DFT results

Crystal	Symmetry	Case	Functional	Remark	Average electron effective mass [m₀]
NiAlW<sub>2</sub>O<sub>8</sub>	#1	-	r2SCAN+U	-	10.00
Cs4AuLiAs2	C2/m	-	r²SCAN	doubtful	0.44
Rb<sub>2</sub>Cr<sub>2</sub>O(AsO<sub>4</sub>)<sub>2</sub>	#62	-	r2SCAN+U	-	2.40
Suzuki-type Li6MgBr8	Fm-3m	-	r²SCAN	-	0.36
LiZnBO<sub>3</sub>	#2	-	GGA-PBEsol	-	0.53
Cu2CdSiTe2S2	C2	-	r²SCAN	-	0.17
AuCuGa<sub>2</sub>O<sub>4</sub>	#187	-	r2SCAN+D4	-	0.45
Ca<sub>2</sub>GeSiN<sub>4</sub>	#82	-	GGA-PBEsol	-	0.35
FrSnAs	#186	-	r²SCAN	-	0.32
ZrMn2O6	P-31m	-	HSE	not the ground state; doubtful	1.08
TlNiInCl6	P312	-	r2SCAN+U+rVV10	-	11.00
KLiZrCl<sub>6</sub>	#163	-	r2SCAN+rVV10	-	21.00
CoMnAsO<sub>6</sub>	#15	-	r2SCAN+U	-	6.50
Al<sub>6</sub>Si<sub>5</sub>	#167	-	HSE	-	0.27
InGa<sub>3</sub>P<sub>4</sub>	#156	-	r2SCAN+rVV10	-	0.19
ZnPtPuO<sub>6</sub>	#163	-	r²SCAN	-	41.00
δ-VPO<sub>5</sub>	-	+2% axial strain in the [001] direction	r2SCAN+D3(BJ)	-	3.00
NaHgCl3	Pnma	-	r2SCAN+rVV10	-	0.59
CsNaRe<sub>2</sub>O<sub>8</sub>	#164	-	r²SCAN	-	10.00
C6H18Cl2N2O2	P-1	-	r2SCAN+rVV10	-	1.60
BaPb<sub>3</sub>O<sub>4</sub>	#190	-	WC	-	0.30
Rb3Nb2S11	C2/c	-	LDA	doubtful: the differences between the cells may be largely numerical noise or rounding	4.68
Np2H2SeS	P-3m1	-	r²SCAN	-	0.41
RbPt<sub>2</sub>Se<sub>3</sub>	#166	-	r2SCAN+rVV10	-	0.39